formula & symmetry & theory & remark & result \\
\hline
Na2ZrSe3 & C2/m & r2SCAN+SOC & - & intrinsic S at 900 K 194 uV/K \\
HfNiSi & Pnma & HSE06+SOC & - & thermoelectric power of the undoped crystal parallel to the c axis at room temperature -59 uV/K; thermoelectric power of the undoped crystal parallel to the c axis at 600 K -84 uV/K; thermoelectric power of the undoped crystal parallel to the c axis at 900 K -96 uV/K \\
Ca3As2P & P-62m & r2SCAN+SOC & The undoped crystal's own electrons and holes change the coefficient by 10 μV/K or more up to 10¹⁹ per cm³ at 300 K, up to 10²⁰ at 600 K and up to 10²⁰ at 900 K, and the second set's often at heavier doping and lower temperature too. Those values, of which some even have their sign reversed, hang on the gap, and on giving electrons and holes the same relaxation time. r2SCAN usually makes a gap too narrow. HSE06 gives these bands a gap of 0.37 eV & intrinsic S at room temperature -193 uV/K; intrinsic S at 600 K -169 uV/K; intrinsic S at 900 K -154 uV/K \\
In2SnTe & I-42d & HSE06+SOC & - & intrinsic S at room temperature -256 uV/K; intrinsic S at 600 K -140 uV/K; intrinsic S at 900 K -109 uV/K \\
Sn4TeS3 & Pm & r2SCAN+SOC & The undoped crystal's own electrons and holes change the coefficient by 10 μV/K or more up to 10¹⁸ per cm³ at 600 K and up to 10¹⁹ at 900 K, and the second set's often at heavier doping and lower temperature too. Those values hang on the gap, and on giving electrons and holes the same relaxation time. r2SCAN usually makes a gap too narrow. HSE06 gives these bands a gap of 0.66 eV & undoped Seebeck coefficient along the best-conducting direction at room temperature 761 uV/K; undoped Seebeck coefficient along the best-conducting direction at 600 K 419 uV/K; undoped Seebeck coefficient along the best-conducting direction at 900 K 287 uV/K; intrinsic Seebeck coefficient along the second most conductive axis at room temperature -415 uV/K; intrinsic Seebeck coefficient along the second most conductive axis at 600 K -196 uV/K; intrinsic Seebeck coefficient along the second most conductive axis at 900 K -132 uV/K \\
TbAgPb & P6_3mc & r2SCAN+SOC & The undoped crystal's own electrons and holes change the coefficient by 10 μV/K or more up to 10²⁰ per cm³ at 300 K, up to 10²⁰ at 600 K and up to 10²¹ at 900 K, and the second set's often at heavier doping and lower temperature too. Those values, of which some even have their sign reversed, hang on the overlap, and on giving electrons and holes the same relaxation time. r2SCAN can close a real gap. In the DFT code and without spin-orbit coupling, HSE06 gives these bands no gap & intrinsic S at room temperature -16 uV/K; intrinsic S at 600 K -28 uV/K; intrinsic S at 900 K -33 uV/K \\
La5Pb3P & P6_3/mcm & r2SCAN+SOC & The undoped crystal's own electrons and holes change the coefficient by 10 μV/K or more up to 10²⁰ per cm³ at 300 K, up to 10²¹ at 600 K and up to 10²¹ at 900 K, and the second set's often at heavier doping and lower temperature too. Those values, of which some even have their sign reversed, hang on the gap, and on giving electrons and holes the same relaxation time. r2SCAN can close a real gap. HSE06 gives these bands no gap & undoped a-axis Seebeck coefficient at room temperature -108 uV/K; undoped a-axis Seebeck coefficient at 600 K -87 uV/K; undoped a-axis Seebeck coefficient at 900 K -75 uV/K; thermoelectric power of the undoped crystal parallel to the c axis at room temperature 53 uV/K; thermoelectric power of the undoped crystal parallel to the c axis at 600 K 25 uV/K; thermoelectric power of the undoped crystal parallel to the c axis at 900 K 1 uV/K \\
Ca2CrN3 & P-1 & r2SCAN+SOC & The undoped crystal's own electrons and holes change the coefficient by 10 μV/K or more up to 10¹⁹ per cm³ at 900 K, and the second set's often at heavier doping and lower temperature too. Those values, of which some even have their sign reversed, hang on the gap, and on giving electrons and holes the same relaxation time. r2SCAN usually makes a gap too narrow. HSE06 gives these bands a gap of 2.04 eV & undoped Seebeck coefficient along the best-conducting direction at 600 K -635 uV/K; undoped Seebeck coefficient along the best-conducting direction at 900 K -485 uV/K; intrinsic Seebeck coefficient along the second most conductive axis at 600 K -107 uV/K; intrinsic Seebeck coefficient along the second most conductive axis at 900 K -107 uV/K; intrinsic thermopower along the third most conductive direction at 600 K -133 uV/K; intrinsic thermopower along the third most conductive direction at 900 K -195 uV/K \\
MoCr2Si6 & C222 & r2SCAN+SOC & The undoped crystal's own electrons and holes change the coefficient by 10 μV/K or more up to 10¹⁹ per cm³ at 600 K and up to 10²⁰ at 900 K, and the second set's often at heavier doping and lower temperature too. Those values hang on the gap, and on giving electrons and holes the same relaxation time. HSE06 gives these bands a gap of 1.10 eV & intrinsic S at room temperature -27 uV/K; intrinsic S at 600 K 36 uV/K; intrinsic S at 900 K 82 uV/K \\
LaAgPb & P6_3mc & r2SCAN+SOC & The undoped crystal's own electrons and holes change the coefficient by 10 μV/K or more up to 10²⁰ per cm³ at 300 K, up to 10²⁰ at 600 K and up to 10²⁰ at 900 K, and the second set's often at heavier doping and lower temperature too. Those values, of which some even have their sign reversed, hang on the overlap, and on giving electrons and holes the same relaxation time. r2SCAN can close a real gap & undoped a-axis Seebeck coefficient at room temperature -32 uV/K; undoped a-axis Seebeck coefficient at 600 K -33 uV/K; undoped a-axis Seebeck coefficient at 900 K -25 uV/K; thermoelectric power of the undoped crystal parallel to the c axis at room temperature -84 uV/K; thermoelectric power of the undoped crystal parallel to the c axis at 600 K -100 uV/K; thermoelectric power of the undoped crystal parallel to the c axis at 900 K -81 uV/K \\
BaCdSbF & P4/nmm & r2SCAN+SOC & The undoped crystal's own electrons and holes change the coefficient by 10 μV/K or more up to 10¹⁹ per cm³ at 600 K and up to 10¹⁹ at 900 K, and the second set's often at heavier doping and lower temperature too. Those values, of which some even have their sign reversed, hang on the gap, and on giving electrons and holes the same relaxation time. r2SCAN usually makes a gap too narrow. HSE06 gives these bands a gap of 0.65 eV & intrinsic S at room temperature -234 uV/K; intrinsic S at 600 K -162 uV/K; intrinsic S at 900 K -124 uV/K \\
SrPdPt2O6 & Cmmm & r2SCAN+SOC & The undoped crystal's own electrons and holes change the coefficient by 10 μV/K or more up to 10¹⁸ per cm³ at 300 K, up to 10²⁰ at 600 K and up to 10²⁰ at 900 K, and the second set's often at heavier doping and lower temperature too. Those values hang on the gap, and on giving electrons and holes the same relaxation time. r2SCAN usually makes a gap too narrow. HSE06 gives these bands a gap of 1.67 eV & intrinsic S at room temperature 75 uV/K; intrinsic S at 600 K 38 uV/K; intrinsic S at 900 K 14 uV/K \\
ReP3 & Pnma & r2SCAN+SOC & The undoped crystal's own electrons and holes change the coefficient by 10 μV/K or more up to 10¹⁸ per cm³ at 300 K, up to 10²⁰ at 600 K and up to 10²⁰ at 900 K, and the second set's often at heavier doping and lower temperature too. Those values, of which some even have their sign reversed, hang on the gap, and on giving electrons and holes the same relaxation time. r2SCAN usually makes a gap too narrow & undoped a-axis Seebeck coefficient at 900 K -1 uV/K; Seebeck coefficient S_b of the undoped material at 600 K -180 uV/K; Seebeck coefficient S_b of the undoped material at 900 K -154 uV/K \\
ZrCuGeAs & P4/nmm & r2SCAN+SOC & The undoped crystal's own electrons and holes change the coefficient by 10 μV/K or more up to 10²¹ per cm³ at 300 K, up to 10²¹ at 600 K and up to 10²¹ at 900 K, and the second set's often at heavier doping and lower temperature too. Those values, of which some even have their sign reversed, hang on the overlap, and on giving electrons and holes the same relaxation time. r2SCAN can close a real gap & intrinsic S at 600 K -16 uV/K; intrinsic S at 900 K -17 uV/K \\
InAsSe3 & Cmc21 & r2SCAN+SOC & The undoped crystal's own electrons and holes change the coefficient by 10 μV/K or more up to 10¹⁸ per cm³ at 900 K, and the second set's often at heavier doping and lower temperature too. Those values hang on the gap, and on giving electrons and holes the same relaxation time. r2SCAN usually makes a gap too narrow. HSE06 gives these bands a gap of 1.12 eV & undoped a-axis Seebeck coefficient at 600 K -280 uV/K; undoped a-axis Seebeck coefficient at 900 K -199 uV/K; Seebeck coefficient S_b of the undoped material at 600 K -645 uV/K; Seebeck coefficient S_b of the undoped material at 900 K -426 uV/K; thermoelectric power of the undoped crystal parallel to the c axis at 600 K -14 uV/K; thermoelectric power of the undoped crystal parallel to the c axis at 900 K -98 uV/K \\
Ag2HgSiSe2S2 & C2 & r2SCAN+SOC & The undoped crystal's own electrons and holes change the coefficient by 10 μV/K or more up to 10¹⁸ per cm³ at 600 K and up to 10¹⁹ at 900 K, and the second set's often at heavier doping and lower temperature too. Those values, of which some even have their sign reversed, hang on the gap, and on giving electrons and holes the same relaxation time. r2SCAN usually makes a gap too narrow. HSE06 gives these bands a gap of 1.25 eV & intrinsic S at 600 K -369 uV/K; intrinsic S at 900 K -261 uV/K \\